C10H12Br4N2Pb in C2/m, (110)-oriented surface, terminated by PbBr2 over 2 H, from the bulk band edges / DFT-HSE06 / VBM depth below vacuum 6.17 eV
Mg4O9W2 in C2/c / r²SCAN+U / first-neighbor distance r(W–O) 1.82 Å / first-neighbor distance r(Mg–O) 2.00 Å
MoNb4Ta in Cmmm, +1% strain applied along the [100] axis / DFT-PBEsol / lowest optical phonon frequency at Γ (imaginary shown as negative) 113.6 cm^-1
AgS2Y in C2 / DFT-r2SCAN / calculated energy band gap 1.62 eV
ordered Ba0.5Sr0.5MgGe in P4mm / DFT-r2SCAN / interband ε2 at 0.5 eV 3.5 / interband ε2 at 0.75 eV 3.1 / interband ε2 at 1 eV 3.9 / interband ε2 at 1.25 eV 4.5 / interband ε2 at 1.5 eV 6.3 / interband ε2 at 2 eV 16
BaGe3Te4 in Pm / DFT-HSE06 / formation energy from the elements -0.50 eV per atom
diamond cubic elemental silicon, substitutional B atom paired with a substitutional N atom / DFT-r2SCAN / ΔE relative to the closest pair (lowest found, q = 0, d = 3.85 Å) 0.11 eV / ΔE relative to the closest pair (lowest found, q = 0, d = 4.52 Å) 0.28 eV / ΔE relative to the closest pair (lowest found, q = 0, d = 5.45 Å) 0.37 eV
LaYPd4 in Cmcm / DFT-r2SCAN (remark: metallic, and in good metals electrons carry most of the heat) / B/G ratio 2.82 / longitudinal sound velocity 4.15 km s⁻¹ / transverse speed of sound 2.04 km s⁻¹ / mean acoustic wave velocity 2.29 km s⁻¹ / θD 250 K / minimum lattice thermal conductivity 0.62 W/m-K